formula, symmetry, system, theory, remark, result
a-(ZnO)₀.₅₄(GeO₂)₀.₃(WO₃)₀.₁₆, -, -, r²SCAN+rVV10, a learned potential made the glass, phonon entropy Sph (T = 300 K) 2.60 k_B per atom; zero-point energy 69.4 meV atom⁻¹
Fe₄AuGeC₂, P6̄m2, -, PBEsol+DMFT, -, γ 99.52 mJ/(mol K²)
indium nickel arsenide (In₂Ni₃As), R3̄m, on the lattice of Mg2Ni3As, PBEsol+DMFT, -, γ 6.300 mJ/(mol K²)
V-Ni-Ru-Pt compound VNiRuPt, Pmmm, -, r²SCAN, -, energy above the convex hull 18 meV atom⁻¹; cohesion energy 5.67 eV per atom; Fermi-level density of states 0.61 per eV per atom; band value of the electronic specific heat coefficient 5.72 mJ/(mol K²); mass density 12.84 g/cm³; formation energy with SOC -0.341 eV per atom
iridium vanadium oxide (IrVO₅), C2/c, -, r²SCAN, -, vibrational entropy S_vib at T = 50 K 9.1 J/(mol K); vibrational entropy S_vib at T = 100 K 31.5 J/(mol K); vibrational entropy S_vib at T = 200 K 81.9 J/(mol K); vibrational entropy S_vib at T = 298 K 126.7 J/(mol K); vibrational entropy S_vib at T = 600 K 226.8 J/(mol K); vibrational entropy S_vib at T = 1000 K 310.8 J/(mol K)
Nb-Co-Al-Ga compound Nb₂Co₄AlGa, P4/mmm, P4/mmm order with 67% unlike pairs, PBEsol+DMFT, -, γ 36.632 mJ/(mol K²)
magnesium zinc gallium germanide (Mg₃ZnGa₃Ge₂), P6̄2m, -, r²SCAN, -, energy above the convex hull 80 meV atom⁻¹; cohesion energy 2.64 eV per atom; Fermi-level density of states 0.29 per eV per atom; band value of the electronic specific heat coefficient 6.21 mJ/(mol K²); mass density 5.02 g/cm³
yttrium ruthenium arsenide (YRu₆As₄), P6̄m2, -, r²SCAN, -, energy above the convex hull 19 meV atom⁻¹; cohesion energy 5.35 eV per atom; Fermi-level density of states 0.43 per eV per atom; band value of the electronic specific heat coefficient 11.2 mJ/(mol K²); mass density 9.81 g/cm³
Nb-Pt compound NbPt₂, Immm, -, GGA-PBEsol, -, lowest ω_opt(Γ) (< 0 if imaginary) 107.7 cm^-1; average linear thermal expansion coefficient at room temperature 7.504 10⁻⁶/K; mode-averaged Grüneisen parameter at room temperature 2.381; CP(T = 300 K) 73.98 J/(mol K); entropy at 298.15 K 109.23 J/(mol K)
Sc-Ta-Ru compound ScTaRu₂, P4/mmm, -, r²SCAN, -, energy above the convex hull 0.0 meV atom⁻¹; cohesion energy 6.82 eV per atom; Fermi-level density of states 0.18 per eV per atom; band value of the electronic specific heat coefficient 1.68 mJ/(mol K²); mass density 11.09 g/cm³; formation energy with SOC -0.680 eV per atom
Ti-W-Pt-Al compound TiWPtAl₃, Amm2, -3% uniaxial strain along [010], PBEsol+DMFT, -, γ 3.606 mJ/(mol K²)
MoWPt4, Pmmm, 1 + 1 superlattice, PBEsol+DMFT, -, γ 8.562 mJ/(mol K²)
V2NiCu, P4/mmm, -, r²SCAN, -, energy above the convex hull 95 meV atom⁻¹; cohesion energy 4.51 eV per atom; Fermi-level density of states 0.83 per eV per atom; band value of the electronic specific heat coefficient 7.84 mJ/(mol K²); mass density 7.69 g/cm³
La-Fe-Bi compound La₆FeBi₂, P6̄2m, -, r²SCAN+rVV10, -, energy above the convex hull 88 meV atom⁻¹; cohesion energy 4.46 eV per atom; Fermi-level density of states 1.29 per eV per atom; band value of the electronic specific heat coefficient 27.36 mJ/(mol K²); mass density 7.53 g/cm³; formation energy with SOC -0.521 eV per atom
Nb-V-Mo compound Nb₃V₂Mo₃, Immm, -, r²SCAN, -, energy above the convex hull 29 meV atom⁻¹; cohesion energy 5.78 eV per atom; Fermi-level density of states 0.78 per eV per atom; band value of the electronic specific heat coefficient 14.64 mJ/(mol K²); mass density 8.74 g/cm³
Rh-Ir-Pt compound Rh₂IrPt₆, P1̄, -, r²SCAN, -, energy above the convex hull 34 meV atom⁻¹; cohesion energy 5.78 eV per atom; Fermi-level density of states 1.38 per eV per atom; band value of the electronic specific heat coefficient 29.25 mJ/(mol K²); mass density 19.43 g/cm³; formation energy with SOC 0.009 eV per atom
shortite Na₂Ca₂(CO₃)₃, -, -, r²SCAN, -, vibrational entropy S_vib at T = 50 K 16 J/(mol K); vibrational entropy S_vib at T = 100 K 75 J/(mol K); vibrational entropy S_vib at T = 200 K 198 J/(mol K); vibrational entropy S_vib at T = 298 K 294 J/(mol K); vibrational entropy S_vib at T = 600 K 504 J/(mol K); vibrational entropy S_vib at T = 1000 K 686 J/(mol K)
Zr4CoAu, P4/mcc, -, r²SCAN, -, energy above the convex hull 67 meV atom⁻¹; cohesion energy 5.44 eV per atom; Fermi-level density of states 0.97 per eV per atom; band value of the electronic specific heat coefficient 13.74 mJ/(mol K²); mass density 8.67 g/cm³; formation energy with SOC -0.307 eV per atom
LaAu4Ge2, Cmmm, -, r²SCAN, -, energy above the convex hull 13 meV atom⁻¹; cohesion energy 4.09 eV per atom; Fermi-level density of states 0.29 per eV per atom; band value of the electronic specific heat coefficient 4.83 mJ/(mol K²); mass density 12.67 g/cm³; formation energy with SOC -0.465 eV per atom
cerium nickel boride (Ce₂Ni₂₁B₆), Fm3̄m, -, r²SCAN, -, energy above the convex hull 13 meV atom⁻¹; cohesion energy 5.24 eV per atom; Fermi-level density of states 0.75 per eV per atom; band value of the electronic specific heat coefficient 51.0 mJ/(mol K²); mass density 8.80 g/cm³
manganese osmium silicide (MnOsSi₄), P4/mmm, -, PBEsol+DMFT, -, γ 6.624 mJ/(mol K²)
calcium yttrium silver telluride (CaYAgTe₃), Pnma, -, r²SCAN+rVV10, -, vibrational entropy S_vib at T = 50 K 43.8 J/(mol K); vibrational entropy S_vib at T = 100 K 112.2 J/(mol K); vibrational entropy S_vib at T = 200 K 204.0 J/(mol K); vibrational entropy S_vib at T = 298 K 261.6 J/(mol K); vibrational entropy S_vib at T = 600 K 364.8 J/(mol K); vibrational entropy S_vib at T = 1000 K 441.0 J/(mol K)
MnGeO, P1, -, r²SCAN, -, energy above the convex hull 285 meV atom⁻¹; cohesion energy 4.31 eV per atom; Fermi-level density of states 0.27 per eV per atom; band value of the electronic specific heat coefficient 1.92 mJ/(mol K²); mass density 5.37 g/cm³
CsYZnSe3, Cmcm, -, r²SCAN+rVV10, -, vibrational entropy S_vib at T = 50 K 40.2 J/(mol K); vibrational entropy S_vib at T = 100 K 102.6 J/(mol K); vibrational entropy S_vib at T = 200 K 190.8 J/(mol K); vibrational entropy S_vib at T = 298 K 247.2 J/(mol K); vibrational entropy S_vib at T = 600 K 349.8 J/(mol K); vibrational entropy S_vib at T = 1000 K 426.0 J/(mol K)